With LDA, we obtain for rhombohedral graphite (C) in R-3m (at 3 GPa) a lowest Γ-point phonon frequency excluding acoustic modes (imaginary reported as negative) of 818.0 cm-1. With vdW-DF, we obtain for cubic RhPt3 in #221 a lowest Γ-point phonon frequency excluding acoustic modes (imaginary reported as negative) of 111.2 cm-1.